Computed values

## tetragonal RbNa2Cd2F7 (space group I4/mmm)
r2SCAN meta-GGA results
electron effective mass m*: 0.51 m0

## tetragonal RbK2TeF (space group P4/mmm)
r2SCAN+rVV10 results
energy above the convex hull: 10 meV/atom
cohesive energy: 3.16 eV atom⁻¹
theoretical density: 3.44 g/cm³
energy of formation including the spin-orbit interaction: -1.945 eV atom⁻¹

## trigonal In2NP (space group P3m1), P3m1-ordered, unlike-pair fraction 12%
DFT-LDA results
remark: doubtful: it includes the strain energy of another functional's geometry
E_f: -0.12 eV atom⁻¹

## Mn6O5F7 (space group P1)
r2SCAN+U results
E_f: -2.44 eV atom⁻¹

## CsTaP2O8 (space group C2/m), neutral Cs vacancy, 48-atom cell, from the pure elements
mBEEF results
remark: doubtful: it includes the strain energy of another functional's geometry
ΔEf: 6.80 eV

## ZrCuGe2 (space group P4/nmm), (112) surface
the study of adsorption in HSE06+D4 (starting from r2SCAN's structures) results
E_ads(H) from HSE06+D4: -0.76 eV
energy of adsorption of OH from the D4-corrected HSE06 hybrid functional: -1.39 eV
ΔΔE_ads(H − OH) with the D4-corrected HSE06 hybrid functional: 0.63 eV

## minrecordite CaZn(CO3)2
r2SCAN meta-GGA results
electron density-of-states effective mass: 1.1 m0
effective density of states for electrons at T = 300 K: 3e+19 cm⁻³
gap to the next-higher conduction band: 0.74 eV
hole effective mass: 2.7 m0
valence band DOS mass: 7.1 m0
Nv at 300 K: 4.7e+20 cm⁻³

## tetragonal Y2Rh5InSi2 (space group P4/mbm)
r2SCAN meta-GGA results
optical reflectivity R at 450 nm: 42 %
optical reflectivity R at 550 nm: 52 %
optical reflectivity R at 633 nm: 55 %
optical reflectivity R at 650 nm: 56 %

## Fm-3m Co2MnSi (111)/I4/mcm CsN3 (100)
r2SCAN+rVV10 results
shortest film–substrate distance: 1.90 Å

## tetragonal V2Te (space group P4/nmm)
r2SCAN+rVV10 results
slope of ln(magnetic moment) vs. ln(volume): 4.07
bulk modulus B: 54.6 GPa

## orthorhombic YScAu6 (010) (space group Pmm2), a half layer of Au termination above ScAu
r2SCAN meta-GGA results
work function Φ: 4.54 eV

## rhombohedral Sr2LaRh9 (space group R-3m)
r2SCAN meta-GGA results
optical reflectivity R at 450 nm: 61 %
optical reflectivity R at 550 nm: 67 %
optical reflectivity R at 633 nm: 67 %
optical reflectivity R at 650 nm: 66 %